Simulation summary

FeAl₄O₇ (Cmcm) by PBE+U (remark: other calculations of this phase find no net moment) -> magnetic moment 4.00 μB per formula unit
LiScNiSn (F4̄3m) by r2SCAN -> total magnetic moment 0.00 μB per formula unit
NbVSSe₃ (P3m1) by LDA -> net magnetic moment per formula unit 0.00 μB
Ba₄BiS₂ (Cmcm) by r2SCAN (remark: the magnetic order is undecided) -> net moment 0.99 μB per formula unit
Mg₁₈O₁₇(O₂) (P3̄m1) by HSE06 -> magnetic moment 0.00 μB/formula unit
CrAu₅ (Cmmm) by r2SCAN+rVV10 -> total spin moment per formula unit 0.00 μB
BaAg₄Te₃ (P4/mmm) by r2SCAN+rVV10 -> net moment 0.00 μB/formula unit
Fe₉AlGa₂ (P3̄m1) by r2SCAN+rVV10 (remark: another spin order may be lower) -> net moment 21.64 μB per formula unit
Li₂₄CuZn₇P₄ (P3m1) by PBEsol -> net moment 0.00 μB per formula unit
BaThAs₂ (R3̄m) by r2SCAN -> total magnetic moment 0.00 μB/formula unit
NaLiYScSeS₃ (R3m) by r2SCAN -> total magnetic moment 0.00 μB per formula unit
LiZnGe (Imm2) by r2SCAN -> magnetic moment per formula unit 0.00 μB
Ba2O (Ibam) by r2SCAN (remark: the magnetic order is undecided) -> total spin moment 0.21 μB/formula unit
spinel CdCr₂Se₄ by mBJ -> magnetic moment 6.00 μB per formula unit
Pu2Ni17 (P63/mmc) by r2SCAN -> magnetic moment 1.15 μB per formula unit
Mg(BF₄)₂ (P3̄m1) by vdW-DF-cx -> total magnetic moment per formula unit 0.00 μB
Cd₃Dy (Fm3̄m) by BLYP+U+SOC (remark: not the ground state) -> net magnetic moment per formula unit 5.01 μB
NaBeAsO₄ (Cc) by r2SCAN -> total magnetic moment per formula unit 0.00 μB
RuOsIrP₂ (P3m1) by r2SCAN -> net magnetic moment per formula unit 0.00 μB
VTe₂ (P6₃mc) by HSE12s (remark: another spin order may be lower) -> magnetic moment per formula unit 1.43 μB
ScTiAlB₂ (Amm2) by r2SCAN -> magnetic moment 0.00 μB per formula unit
ZnCo₂Ge (Fm3̄m) by vdW-DF-cx -> magnetic moment 0.11 μB/formula unit
Mg7MnInGa7Al8O32 (P1) by r2SCAN (remark: the magnetic order is undecided) -> magnetic moment 5.00 μB per formula unit
PaCo (Cmcm) by r2SCAN+rVV10 -> total magnetic moment 0.00 μB per formula unit